Simulation summary

formula & space group & method & result \\
\hline
tetragonal SnNiAu$_{2}$ & P4/mmm & r2SCAN & cell volume V 69.74 Å³; number of formula units Z 1 \\
triclinic TeSeF & P$\bar{1}$ & HSE06+D3(BJ) & unit cell volume 127.6 Å³; number of formula units Z 2 \\
monoclinic Sr$_{2}$GeO$_{2}$Te$_{2}$ & C2/m & MACE-MPA-0 (machine-learned potential) & cell volume (Z = 2) 330.5 Å³ \\
In2AlP2As & P3m1 & PBE & unit cell volume (Z = 1) 152.6 Å³ \\
hexagonal RuWN$_{2}$ & P6$_{3}$/mmc & PET-OMat-S (machine-learned potential) & unit cell volume (Z = 2) 81.63 Å³ \\
LuCu6In4GaO12 & P-31m & r2SCAN & unit cell volume 319.7 Å³; number of formula units Z 1; volume per atom 13.32 Å³ \\
cubic BZO & - & PET-MAD-S 1.6 (machine-learned potential) & unit-cell volume 74.21 Å³; number of formula units Z 1 \\
rhombohedral Pt$_{2}$NaSe$_{3}$ & R$\bar{3}$m & LDA & volume of the unit cell (hexagonal axes) 786.2 Å³; number of formula units Z 6; volume per atom 21.84 Å³ \\
hexagonal MoKrI$_{3}$ & P6$_{3}$/mmc & HSE06+D3 & cell volume V (10 atoms) 367.4 Å³ \\
tetragonal TlMgKF$_{4}$ & I4mm & optB88-vdW & cell volume V (Z = 2) 224.5 Å³ \\
orthorhombic Cu$_{3}$Ba$_{2}$P$_{4}$ & Ibam & r2SCAN & cell volume V 715.0 Å³; number of formula units Z 4; volume per atom 19.86 Å³ \\
tetragonal GaMg$_{2}$CuS$_{4}$ & I$\bar{4}$2m & PBEsol & unit cell volume 325.2 Å³; number of atoms in the cell 16; volume per atom 20.32 Å³ \\
cubic AlAg$_{2}$LiF$_{6}$ & Fm$\bar{3}$m & PBEsol & cell volume (Z = 4) 443.8 Å³ \\
Zn3Cd2In2S8 & F222 & PET-OMat-S+D3(BJ) (machine-learned potential) & conventional cell volume 1369 Å³; number of atoms in the cell 60; volume per atom 22.82 Å³ \\
CuAu-ordered Ga$_{0.5}$Al$_{0.5}$As & P$\bar{4}$m2 & PBE+D3(BJ) & unit-cell volume 92.11 Å³; number of atoms in the cell 4; volume per atom 23.03 Å³ \\
hexagonal Al$_{2}$Ni$_{4}$NbSc & P$\bar{6}$m2 & HSE06 & cell volume (8 atoms) 110.7 Å³; volume per atom 13.84 Å³ \\